Simulation summary

We ran HSE06 on a barium-on-zirconium substitution (Ba_Zr) in monoclinic ZrO2 (remark: the host may rearrange around Ba_Zr(+2); a lower state of Ba_Zr(+2) may be missing; shallow levels aren't counted) and found that its highest stable q is 2 e.